Calculated properties

Task: estimate the PBEsol+DMFT result for CuPdAsO (P4/nmm, No. 129).
Answer: electronic specific heat coefficient Cel/T 10.900 mJ/(mol K²)

Task: estimate the PET-OMAD-S (machine-learned potential) result for B1 lithium bromide (LiBr).
Answer: αV/3 (300 K) 38.66 ppm/K, average Grüneisen parameter at room temperature 1.747, CP(T = 300 K) 49.98 J/(mol K) and S(298.15 K) 72.44 J/(mol K)
Experiment gives it a linear thermal expansion coefficient of 49 10⁻⁶/K (273 K), a Grüneisen parameter of 1.88 (NaCl structure, 298 K, thermodynamic), a heat capacity of 48.91 J/(mol K) (298 K) and a standard entropy of 74.1 J/(mol K) (cubic, 298 K).

Q: What does r2SCAN meta-GGA give for RuCa₂LiO₆ (P2₁/c, No. 14)?
A: The E_hull is 43 meV/atom, the E_coh is 4.97 eV/atom, the electronic density of states at the Fermi level N(EF) is 0.39 per eV per atom, the γ_bare is 9.1 mJ/(mol K²) and the calculated density is 4.21 g/cc.

Task: estimate the r²SCAN, harmonic result for Fe₃MnZr₂ (R3̄m, No. 166).
Answer: upper-to-lower edge frequency ratio of the lowest phonon band gap (r2SCAN, 1 if no gap) 1, zero-point energy (ZPE) calculated with r2SCAN 36.4 meV/atom and phonon entropy at 298 K calculated with r2SCAN 170.4 J/(mol K)

Q: What does PBEsol+DMFT give for Zn₃Rh₂PtZr₃ (P6̄2m, No. 189) (on the lattice of Zr3PtNi2Zn3)?
A: The electronic specific heat coefficient Cel/T is 15.111 mJ/(mol K²).

Task: estimate the r²SCAN+rVV10 result for melt-quenched amorphous aluminum bismuth oxide (Al₀.₅Bi₀.₅O₁.₅) (remark: a learned potential made the glass).
Answer: vibrational entropy at 300 K 2.60 k_B per atom and ZPE 69.6 meV/atom

Task: estimate the r2SCAN meta-GGA result for AlGa₂Ca₆ (Immm, No. 71).
Answer: E_hull 44 meV/atom, E_coh 2.72 eV/atom, electronic density of states at the Fermi level N(EF) 0.74 per eV per atom, γ_bare 15.66 mJ/(mol K²) and calculated density 2.42 g/cc

Q: What does r2SCAN meta-GGA give for Al₃MnMg₂S₈ (R3̄m, No. 166)?
A: The Cv(50 K) is 43 J/(mol K), the Cv(100 K) is 144 J/(mol K), the Cv(200 K) is 263 J/(mol K), the Cv(298 K) is 305 J/(mol K), the Cv(600 K) is 337 J/(mol K) and the Cv(1000 K) is 344 J/(mol K).

Task: estimate the PBEsol+DMFT result for PtPd2Cu (P4/mmm).
Answer: electronic specific heat coefficient Cel/T 9.292 mJ/(mol K²)

Q: What does PBEsol+DMFT give for Ga₃Co₄Ge (110) (P4/mmm, No. 123) (6.0 Å film)?
A: The electronic specific heat coefficient Cel/T is 22.400 mJ/(mol K²).

Task: estimate the r²SCAN+U+rVV10 result for Mn(H₂PO₄)₂·2H₂O (P2₁/c, No. 14).
Answer: phonon entropy at 50 K 23 J/(mol K), phonon entropy at 100 K 76 J/(mol K), phonon entropy at 200 K 178 J/(mol K), phonon entropy at 298 K 269 J/(mol K), phonon entropy at 600 K 489 J/(mol K) and phonon entropy at 1000 K 697 J/(mol K)

Q: What does r2SCAN meta-GGA give for AuIr₂Sc₄ (R3̄m, No. 166)?
A: The E_hull is 21 meV/atom, the E_coh is 5.75 eV/atom, the electronic density of states at the Fermi level N(EF) is 0.45 per eV per atom, the γ_bare is 7.42 mJ/(mol K²), the calculated density is 9.39 g/cc and the ΔEf with SOC is -0.931 eV/atom.

Task: estimate the r²SCAN, quasi-harmonic to first order, at constant pressure, with the electrons' part, if any result for AlNbZrHf (Amm2, No. 38).
Answer: CP (r²SCAN, T = 300 K) 97.2 J/(mol K)

Task: estimate the PET-MAD, harmonic, on a structure that the potential relaxed and DFT didn't result for Cu4HfO4 (Pcca).
Answer: upper edge divided by lower edge of the lowest-frequency gap in the phonon spectrum computed with a machine-learning force field (1 without a gap) 1.36, vibrational zero-point energy calculated with a machine learning force field 54.0 meV/atom and vibrational contribution to the entropy at T = 298 K (ML potential) 238.5 J/(mol K)

Q: What does r²SCAN+rVV10 give for Pd₃Cs₂Se₄ (Fmmm, No. 69)?
A: The phonon entropy at 50 K is 70.2 J/(mol K), the phonon entropy at 100 K is 163.8 J/(mol K), the phonon entropy at 200 K is 294.3 J/(mol K), the phonon entropy at 298 K is 378.9 J/(mol K), the phonon entropy at 600 K is 531.9 J/(mol K) and the phonon entropy at 1000 K is 646.2 J/(mol K).

Q: What does PBEsol+DMFT give for Pt₂Mo (Immm, No. 71)?
A: The electronic specific heat coefficient Cel/T is 4.737 mJ/(mol K²).